Computed values

Task: estimate the r2SCAN result for Mn2Ir [Pnma].
Answer: mean Bader charge (Mn) 0.63 e and mean Bader charge (Ir) -1.25 e

Task: estimate the r2SCAN result for ScHf2Pd3 [Imma].
Answer: mean Bader charge (Sc) 1.56 e, mean Bader charge (Hf) 1.66 e and mean Bader charge (Pd) -1.62 e